Computed values

HfRhPtCu in Pmmm by r2SCAN => convex hull distance ΔE_hull 0.0 meV per atom, energy of cohesion 6.19 eV/atom, N(E_F) 0.15 per eV per atom, unrenormalised electronic heat capacity coefficient 1.36 mJ/(mol K²), volumetric mass density 14.98 g/cm3, formation energy with SOC -0.841 eV/atom
amorphous In41Si24Sn23Mg12 oxide by r2SCAN+rVV10 (remark: a learned potential made the glass) => vibrational entropy at 300 K 2.30 k_B per atom, zero-point energy (ZPE) 75.2 meV per atom